[r2SCAN+rVV10] tetragonal La4Cu3Sb8 (I-42m): formation energy from the elements = -0.9 eV atom⁻¹
[SOGGA11] rhombohedral MgSc3Ru6Ni2 (R3m): formation energy from the elements = -0.4 eV atom⁻¹
[r2SCAN] monoclinic LiPaU2S4 (P2/m): formation energy from the elements = -1.7 eV atom⁻¹
[r2SCAN+rVV10] monoclinic Sb4(P2Se6)3 (P2_1/c): formation energy from the elements = -0.2 eV atom⁻¹
[r2SCAN+rVV10] orthorhombic Gd5Bi3 (Pnma): formation energy from the elements = -0.9 eV atom⁻¹
[r2SCAN+U] CrUF6 (C2/m): formation energy from the elements = -3.5 eV atom⁻¹
[HSE06] tetragonal YTiIr2Al (I-4m2) (remark: doubtful: it includes the strain energy of another functional's geometry): formation energy from the elements = -1.0 eV atom⁻¹
[r2SCAN] TiIrCuZn (F-43m): formation energy from the elements = -0.5 eV atom⁻¹
[r2SCAN+rVV10] tetragonal BaSe2S (P-42_1m): formation energy from the elements = -1.2 eV atom⁻¹
[r2SCAN] BaSrNb5O9 (P4/mmm), random alloy: formation energy from the elements = -2.8 eV atom⁻¹
[r2SCAN] rhombohedral CaPd4InSn2 (R-3m): formation energy from the elements = -0.6 eV atom⁻¹
[r2SCAN+rVV10] CaZnBi (C2/m): formation energy from the elements = -0.6 eV atom⁻¹
[TM] rhombohedral GeSc2Te4 (R3m) (remark: doubtful: it includes the strain energy of another functional's geometry): formation energy from the elements = -0.9 eV atom⁻¹
[r2SCAN+rVV10] trigonal Cs4Au6Se5 (P31m): formation energy from the elements = -0.7 eV atom⁻¹
[r2SCAN+rVV10] triclinic C13H11CoNO6 (P-1): formation energy from the elements = -0.4 eV atom⁻¹
[r2SCAN] tetragonal Zn2Au2O3 (I4_1/amd): formation energy from the elements = -0.8 eV atom⁻¹